Simulation summary

| Crystal | Symmetry | System | experiment | Theory | Remark | Result |
|---|---|---|---|---|---|---|
| La2AuZn4Al3 | P-4m2, tetragonal | - | - | r²SCAN | - | formation energy from the elements -0.50 eV/atom |
| Co3Zn5 | Cmmm | - | - | r²SCAN | - | incompressibility 136 GPa |
| FeAuZn6 | P4/mmm, tetragonal | - | - | r²SCAN | - | ħω_p 4.87 eV; RMS Fermi velocity 5.74 ×10⁵ m/s; product of electrical resistivity ρ and carrier mean free path λ 13.9 ×10⁻¹⁶ Ω m²; minimum unscreened plasma frequency 3.10 eV; largest principal plasma frequency 5.55 eV; ρλ along the most favorable axis 11.5 ×10⁻¹⁶ Ω m² |
| cubic zirconium vanadate | Pa-3, cubic | - | optical gap 2.05 eV (ceramic, 298 K, UV-vis absorption) | r²SCAN | - | calculated VBM–CBM gap 2.98 eV |
| double perovskite tricalcium tungstate | - | La_Ca, site 4e at 0.23 0.06 0.74 | - | r2SCAN with HSE06 band edges | further charges may be stable | (+/0) thermodynamic transition level above the valence band edge 3.94 eV; (+/0) thermodynamic transition level below the conduction band edge 0.74 eV |
| AlAg3 | Pm-3m | - | - | r²SCAN | - | stiffness matrix element C44 56.21 GPa; νH 0.374 |
| C27H26O5S | P1, triclinic | - | - | r2SCAN+rVV10 shifted to the HSE06 gap | - | refractive index for 589 nm light polarised at an angle of 27° to the a-axis 1.70; refractive index n at 20° from [010] (λ = 589 nm) 1.79; n at 589 nm along the indicatrix axis 43° from the crystallographic c axis 1.85 |
| Ba2OTe (001) on top of Rb2SnCl6 (111), lattice match 2 | - | - | - | r2SCAN+rVV10 | - | work per unit area to separate the interface into two free surfaces 0.248 J m-2; shortest nearest-neighbour distance across the interface 3.42 Å; interface dipole potential step ΔV -0.0512 eV |
| Sr3Au2Sb2 | C2/m, monoclinic | - | - | r2SCAN+rVV10 | - | wavelength of the reflectance dip 620 nm; R_min at the reflectivity dip 31 % |
| P42/mnm MoO2(101) on P-4m2 CdZnTe2(100) [zincblende (110)] | - | - | - | r2SCAN+rVV10 | - | shortest nearest-neighbour distance across the interface 2.35 Å; interface dipole potential step ΔV -0.91 eV |
| Er3Ru2Ge3 | Cmcm, orthorhombic | - | - | r²SCAN | - | N(EF) 0.36 per eV per atom |
| Mn2Ni3AlS8 | R-3m, rhombohedral | - | - | HSE06 | - | formation energy from the elements -0.76 eV/atom |
| CaY2Al6 | P6/mmm, hexagonal | - | - | r²SCAN | - | mean ε2 over 800–2500 nm (interband only, no Drude term) 23 |
| Ca5Sn4 | Pnma, orthorhombic | - | - | r²SCAN | - | formation energy from the elements -0.73 eV/atom |
| TaWS3Te | P3m1, trigonal | - | - | r2SCAN+D3(BJ) | - | formation energy from the elements -0.88 eV/atom |
| Ca2MgTe3 | P63/mmc, hexagonal | - | - | a fit to the RPA's screening (on r2SCAN's bands) | - | inverse screening length 1.18 Å⁻¹ |
| TbAg2Si2(101) | I4/mmm, tetragonal | terminated by a half layer of Tb over Ag | - | r²SCAN | - | surface energy γ 1.38 J m-2 |
| diamond cubic Si | Fd-3m | Ga on Si's site next to Ga on Si's site | - | HSE06 | - | (0/-) thermodynamic transition level above the valence band edge 0.54 eV; (0/-) thermodynamic transition level below the conduction band edge 0.60 eV; (-/2-) thermodynamic transition level above the valence band edge 0.90 eV; (-/2-) thermodynamic transition level below the conduction band edge 0.25 eV |
| BaAl2C2 | I4/mmm, tetragonal | - | - | r²SCAN | - | modulus of rigidity 65 GPa; elastic modulus 159 GPa |
| CaMgIn5 | P4/mmm, tetragonal | - | - | r²SCAN | - | minimum Mg–In interatomic distance 2.95 Å; NN In–In separation 3.23 Å; minimum Ca–In interatomic distance 3.28 Å |
| GdNp2O2Se3 | I4/mmm, tetragonal | - | - | HSE06 | - | calculated VBM–CBM gap 0.00 eV |
| P4/nmm LaOBr(001) on Fd-3m Ge(100) | - | - | - | r2SCAN+rVV10 | - | work per unit area to separate the interface into two free surfaces 0.316 J m-2; shortest nearest-neighbour distance across the interface 3.64 Å; interface dipole potential step ΔV 0.526 eV |
| NbFe3B2 | Cmmm, orthorhombic | - | - | r²SCAN | - | unscreened Drude ħω_p 4.11 eV; minimum unscreened plasma energy over polarizations 3.11 eV; lowest plasmon energy 22.53 eV; percentage of solar radiation absorbed by an opaque slab 41 %; luminous transmittance of a 10 nm thick film 21 %; width of the energy range where the principal components of Re ε differ in sign 0.00 eV |
| VW6Mo | P4/mmm, tetragonal | - | - | r²SCAN | - | incompressibility 300 GPa |
| CoPdSb2 | P-3m1, trigonal | - | - | r2SCAN+rVV10 | - | theoretical density 9.29 g/cm³; ΔE vs. competing phases 32 meV atom⁻¹; atomization energy per atom 3.99 eV/atom; Fermi-level density of states 0.47 per eV per atom |
| Mg3ZnO4(111) | P4/mmm, tetragonal | terminated by ZnO over MgO and, on the other side, terminated by MgO over MgO and MgO | - | r²SCAN | - | mean surface energy γ 1.33 J m-2; offset of the empty surface band minimum below the bulk CBM 1.07 eV; mean tensile surface stress τ (in-plane average) 2.6 N/m |
| BeNiGe2O6 | C2/c, monoclinic | - | - | r2SCAN+U | - | electric field gradient Vzz at Be 0.30 ×10²¹ V/m²; (Vxx − Vyy)/Vzz at the Be site 0.76; Be NQCC (absolute value) 0.389 MHz; highest-frequency Be NQR line 0.213 MHz; electric field gradient Vzz at Ni -4.55 ×10²¹ V/m²; (Vxx − Vyy)/Vzz at the Ni site 0.13 |
| LaMnO3 (lanthanum manganite) | P63/mmc, hexagonal | - | - | r2SCAN+U | - | magnetic moment 0.00 Bohr magnetons per atom |
| C24H30B2N2O2 | P-1, triclinic | - | - | r2SCAN+rVV10 | - | formation energy relative to the convex hull 169 meV atom⁻¹; atomization energy per atom 4.90 eV/atom; theoretical density 1.35 g/cm³ |
| CaPdIn4(150) | Cmcm, orthorhombic | - | - | r²SCAN | - | surface energy γ 0.77 J m-2 |
| NbTi2C2N | Amm2, orthorhombic | - | - | PBEsol | - | wavenumber of the lowest-lying optical phonon at the Brillouin zone centre (negative if imaginary) 63.69 cm⁻¹ |
| LaCuO3 | R-3c | -1% biaxial strain in the (0001) plane | - | HSE06 | - | calculated VBM–CBM gap 0.00 eV |